{"formula": "CdZnO2", "sg": "P-4m2", "xc": "PBEsol", "unit-cell volume (4 atoms) [Å³]": 55.58, "volume per atom [Å³]": 13.89}
{"formula": "Ba2OIF", "sg": "Cmme", "xc": "r2SCAN+rVV10", "conventional cell volume [Å³]": 558.4, "number of formula units Z": 4}
{"formula": "SnHgAg2S2Se2", "sg": "P1", "xc": "r2SCAN", "volume of the unit cell (Z = 1) [Å³]": 210.4}
{"formula": "AlGa2Sb3", "sg": "Imm2", "xc": "PET-OMat-S (machine-learned potential)", "cell volume V (12 atoms) [Å³]": 361.1}
{"formula": "GaInCu2Se4", "sg": "I-4", "xc": "PBEsol", "unit-cell volume [Å³]": 366.4, "number of atoms in the cell": 16, "volume per atom [Å³]": 22.90}
{"formula": "Ni2Pt2CoCu3", "sg": "Pmmm", "xc": "PBEsol", "unit-cell volume (Z = 1) [Å³]": 96.16}
{"formula": "InPd2Ca5", "sg": "I4/mcm", "xc": "r2SCAN", "unit cell volume [Å³]": 904.0, "number of formula units Z": 4}
{"formula": "C2N2S", "sg": "Pbca", "xc": "rVV10", "unit cell volume [Å³]": 675.0, "number of formula units Z": 8}
{"formula": "MoCu", "sg": "Pmma", "xc": "vdW-DF3-opt1", "unit cell volume (Z = 2) [Å³]": 53.74}
{"formula": "Sr3Pd3AlH12", "sg": "R-3m", "xc": "r2SCAN", "volume of the conventional unit cell (hexagonal axes, 57 atoms) [Å³]": 641.8}
{"formula": "TmAgRb2Cl6", "sg": "Fm-3m", "xc": "r2SCAN+rVV10", "unit-cell volume (Z = 4) [Å³]": 1150, "volume per atom [Å³]": 28.76}
{"formula": "ZnTmCsTe3", "sg": "Cmcm", "xc": "PBEsol", "unit cell volume [Å³]": 824.6, "number of formula units Z": 4}
{"formula": "ZrHfBa2O6", "sg": "P4/mmm", "xc": "SevenNet-l3i5+D3(BJ) (machine-learned potential)", "unit cell volume (10 atoms) [Å³]": 148.9}
{"formula": "SnCeO4", "sg": "P4/mmm", "xc": "r2SCAN", "volume of the unit cell (Z = 1) [Å³]": 73.42}
{"formula": "Cd3Hg2Se3Te2", "sg": "R3m", "xc": "r2SCAN", "cell volume V (hexagonal axes, 30 atoms) [Å³]": 948.3}
{"formula": "Ni2Pt", "sg": "P-3m1", "xc": "PBE", "unit cell volume [Å³]": 38.49, "number of atoms in the cell": 3}